Simulation summary

r2SCAN predicts that the (100) surface of BaAl4O7 [Pnma] (ending in 2 O over BaAl2O, from the bulk band edges) has a surface electron affinity χ of 3.53 eV. HSE06 gives the (-211) ordered Ge0.1875Si0.8125 surface [P1] (Ge2Si6 termination above GeSi7, from the bulk band edges) a surface electron affinity χ of 4.11 eV. HSE06 gives the (101) layered perovskite In2La2BaO7 surface (LaO2 termination above InO, from the bulk band edges) a surface electron affinity χ of 0.30 eV. r2SCAN+rVV10 predicts that the (011) VAgRb2S4 surface [Fddd] (Rb termination above S, from the bulk band edges) has a surface electron affinity χ of 2.57 eV. HSE06 gives the (0001) Cd2EuSb2 surface [P-3m1] (7.4 Å thick layer) (remark: doubtful) a surface electron affinity χ of 3.15 eV. r2SCAN+rVV10 predicts that the (001) Ag2BaSiSe4 surface [I-42m] (half a plane of Ag termination above 2 Se, from the bulk band edges) has a surface electron affinity χ of 4.04 eV. r2SCAN gives the (100) Pt2BaS3 surface [P41212] (Pt termination above S, from the bulk band edges) a surface electron affinity χ of 3.36 eV. HSEsol gives the (100) In2Sr2O5 surface [C2/m] (14.4 Å thick layer) a surface electron affinity χ of 2.13 eV. HSE06 gives the (001) Ruddlesden–Popper Zr2Ba3O7 surface (O termination above Ba, from the bulk band edges) a surface electron affinity χ of 0.00 eV. r2SCAN gives the (100) SnHfSrBaO6 surface [F-43m] (BaSrO2 termination above HfSnO4, from the bulk band edges) a surface electron affinity χ of -0.47 eV. r2SCAN predicts that the (001) Ca2Sr2P2O surface [I4/mmm] (Sr termination above P, from the bulk band edges) has a surface electron affinity χ of 1.53 eV. r2SCAN+rVV10 predicts that the (001) ScCuLa2Te5 surface [Cmc21] (half a plane of La termination above Te, from the bulk band edges) has a surface electron affinity χ of 3.69 eV. r2SCAN gives the (110) tetragonal perovskite TiBaO3 surface (half a plane of O termination above BaTiO, from the bulk band edges) a surface electron affinity χ of 3.79 eV. In the lab, TiBaO3 (P4mm) shows a surface electron affinity of 3.82 eV. HSE06 predicts that the (11-20) corundum-type Ga2O3 surface (10.0 Å thick layer) has a surface electron affinity χ of 4.88 eV. Experimentally, Ga2O3 (β) has a surface electron affinity of 4 eV (bulk). r2SCAN gives the (010) CsHSi2O5 surface [Pnma] (half a plane of O termination above half a plane of H, half a plane of O, Si, CsO, Si, 2 O, H, 2 O and Si, from the bulk band edges) a surface electron affinity χ of 1.26 eV. r2SCAN+rVV10 gives the (001) Al2Ba3As4 surface [Pnma] (Ba termination above As, from the bulk band edges) a surface electron affinity χ of 1.58 eV. HSE06 predicts that the (001) In2GeTe surface [I-42d] (half a plane of In termination above GeTe, from the bulk band edges) has a surface electron affinity χ of 4.17 eV. HSE06 gives the (10-10) Mn2BaF6 surface [P-31m] (half a plane of BaF2 termination above Mn, from the bulk band edges) a surface electron affinity χ of 1.72 eV. rVV10 gives a 2D sheet of PbLa2I2 [R-3m] (layer count 2) a surface electron affinity χ of 4.20 eV. r2SCAN predicts that the (010) BeGeN2 surface [Pna21] (BeGeN2 termination above BeGeN2, from the bulk band edges) has a surface electron affinity χ of 2.28 eV. r2SCAN+rVV10 gives the (010) ZnNi2SrF8 surface [Cmmm] (10.5 Å thick layer) a surface electron affinity χ of 3.80 eV. r2SCAN+rVV10 gives the (011) surface of AgGaTeSe [I212121] (ending in Ag over Te, from the bulk band edges) a surface electron affinity χ of 4.43 eV. HSE06 gives the (001) BiS2 surface [P21] (Bi termination above S, from the bulk band edges) a surface electron affinity χ of 3.82 eV. r2SCAN+rVV10 gives the (110) SeO2 surface [P42/mbc] (half a plane of O termination above half a plane of Se, half a plane of O, half a plane of Se, 2 O, half a plane of O and Se, from the bulk band edges) a surface electron affinity χ of 4.46 eV.